In$_2$AgLiS$_4$ (I-4) by DFT-r2SCAN → single-crystal elastic constant C16 0.5 GPa
SnCoSi (F-43m) by DFT-PBEsol → bulk elastic modulus 133 GPa
ordered Ga$_{0.75}$Al$_{0.25}$Sb (P-43m), Al vacancy defect by DFT-HSE06 → charge-state transition level (-1/-2) referenced to the VBM 0.36 eV, charge-state transition level (-1/-2) under the CBM 0.70 eV, charge-state transition level (-2/-3) referenced to the VBM 0.53 eV, charge-state transition level (-2/-3) under the CBM 0.53 eV
C$_{10}$H$_8$Br$_2$CdCl$_2$N$_2$ (P2$_1$/c) by r2SCAN+rVV10 → 2p orbital population per N atom (occupied states) 3.6, VBM-referenced center of mass of the occupied N 2p partial DOS -3.89 eV, 1s orbital population per H atom (occupied states) 0.7, VBM-referenced center of mass of the occupied H 1s partial DOS -5.61 eV, 4d orbital population per Cd atom (occupied states) 10, VBM-referenced center of mass of the occupied Cd 4d partial DOS -6.21 eV
AgLaMg$_4$ (P4/mmm), lattice fixed to that of Mg$_4$ScAg by DFT-r2SCAN → wavenumber of the lowest-lying optical phonon at the Brillouin zone centre (negative if imaginary) 76.17 cm⁻¹
ordered AgSe$_{0.5}$S$_{1.5}$ (Cc) by DFT-r2SCAN → E$_{form}$ -0.01 eV per atom
calcium oxide, (210) surface plane, top layer a half-occupied layer of CaO, then CaO by DFT-r2SCAN → outward relaxation of surface Ca atoms relative to the slab center -0.04 Å, outward relaxation of surface O atoms relative to the slab center -0.07 Å
Nb$_8$Hf (C2/m) by DFT-r2SCAN → shear elastic modulus 24.2 GPa, Young's modulus (Y) 69.3 GPa, Poisson's ratio 0.43, mass density 9.22 g/cc, bulk modulus (K) 163 GPa, Ranganathan–Ostoja-Starzewski anisotropy index 4.0
Ba2CuZnO2Se2 (P3m1) by DFT-r2SCAN → 5p orbital population per Ba atom (occupied states) 5.8, occupied Ba 5p band center relative to the Fermi level -11.39 eV, 3d orbital population per Cu atom (occupied states) 9.5, occupied Cu 3d band center relative to the Fermi level -2.35 eV, 3d orbital population per Zn atom (occupied states) 10, occupied Zn 3d band center relative to the Fermi level -6.13 eV
Pnma TiSi(001) on I4/mmm Bi2O2Se(112) by r2SCAN+rVV10 → shortest distance across the interface 1.90 Å
SnKSb (P6$_3$mc) by rSCAN → m$_e$* 0.10 m₀
InTlBa$_2$ (Amm2) by DFT-r2SCAN → volume-normalised absorption cross-section of a small spherical particle in water over 400–700 nm 17 μm²/μm³, volume-normalised absorption cross-section of a small spherical particle in water over 700–1350 nm 5.4 μm²/μm³
indium gallium zinc oxide (R3m), Pb-for-Ga substitution, under the most favorable growth conditions for the defect by r2SCAN with HSE06 band edges (remark: further charges may be stable) → E$_f$(q = -1, E$_F$ = E$_{VBM}$) 4.65 eV
AlNiIrTa (R3m) by DFT-r2SCAN → E$_{form}$ -0.62 eV per atom
Na$_3$BP$_2$ (P2$_1$/c), B antisite on the P site, Wyck. 4e, frac. coords 0.45 0.06 0.73, defect's lowest-energy growth limit by r2SCAN with HSE06 band edges → E$_f$(q = +1, E$_F$ = E$_{VBM}$) 3.36 eV, E$_f$(q = 0, E$_F$ = E$_{VBM}$) 3.39 eV, E$_f$(q = -1, E$_F$ = E$_{VBM}$) 4.62 eV, E$_f$(q = -2, E$_F$ = E$_{VBM}$) 6.79 eV
ordered BaTe$_{0.5}$Se$_{0.25}$S$_{0.25}$ (P2/m) by r2SCAN+rVV10 → single-crystal elastic constant C44 30.4 GPa, single-crystal elastic constant C55 30.4 GPa, single-crystal elastic constant C66 21.7 GPa, single-crystal elastic constant C15 -10.9 GPa, single-crystal elastic constant C25 10.9 GPa, single-crystal elastic constant C35 0.0 GPa
CdK$_2$Cl$_4$ (Pbam) by DFT-HSE06 → calculated band gap 5.06 eV
IrSbS$_4$ (C2/m), mobile electrons by r2SCAN + spin-orbit coupling (remark: The undoped crystal's own electrons and holes change the coefficient by 10 μV/K or more up to 10¹⁸ per cm³ at 900 K, and the second set's often at heavier doping and lower temperature too. Those values hang on the gap, and on giving electrons and holes the same relaxation time. r2SCAN usually makes a gap too narrow. HSE06 gives these bands a gap of 1.78 eV) → largest ratio of power factor to scattering time at 300 K with a thermopower of at least 100 μV/K in magnitude 14 ×10¹⁰ W/(m K² s)
ZrLi$_2$K$_2$Te$_4$ (C2), Sb-for-Zr substitution, 1/4 substitution by DFT-HSE06 → ΔE$_{sub}$ 3.55 eV
AgZr$_2$ (I4/mmm) by rev-vdW-DF2 → E$_{form}$ -0.13 eV per atom
Ca$_3$GeSe$_3$S (Pmn2$_1$) by G0W0 with spin-orbit coupling → calculated band gap 1.46 eV
ordered HfSi$_{0.5}$Ge$_{0.5}$ (Amm2) by DFT-r2SCAN → calculated band gap 0.00 eV
GaFe$_5$ (Cmmm), (001) surface plane, top layer 3 Fe, then Fe$_2$Ga by DFT-r2SCAN → work function φ 3.88 eV
InGdTe$_2$ (R-3m) by r2SCAN+rVV10 shifted to the HSE06 gap → calculated offset of the absorption onset above the band gap 1.03 eV, absorption threshold for vertical transitions at α = 10 μm⁻¹ 2.04 eV, 589 nm absorption coefficient due to k-conserving transitions 10 per μm, η$_{max}$ of an ideal 0.5 μm thick solar cell (direct transitions only) 0.9 %